Computed values

DFT-r2SCAN predicts that Al₂Ir₂Co₂TiHf (P4̄m2) has a states at Fermi level with spin-orbit coupling of 0.28 per eV per atom and a cohesive energy with spin-orbit coupling of 5.86 eV/atom.

r2SCAN+rVV10 gives V_Ni[0] in AlNiHf₄ (P4/mcc) (24 atoms per supercell, pure elements as reference) a defect formation energy of 2.39 eV.